DFT results

Crystal; Symmetry; Functional; Calculated smallest valence-to-conduction band gap at the same k-point [eV]
In₃P₂As; #119; HSE06@PBE; 0.970
CSi₇; #121; DFT-r2SCAN; 0.588